Computed values

PET-OMat-S+D3(BJ) (machine-learned potential) gives Mg5ZnTe6 (P31m, #157) a formation energy per atom of -0.7 eV per atom.

r²SCAN predicts that Ce4ThN5 (I4/m, #87) has a formation energy per atom of -1.7 eV per atom.

optB86b-vdW predicts that Zn2GeO4 (R-3, #148) has a formation energy per atom of -1.7 eV per atom.

r²SCAN predicts that NaSr7Ru2O12 (R32, #155) has a formation energy per atom of -2.5 eV per atom.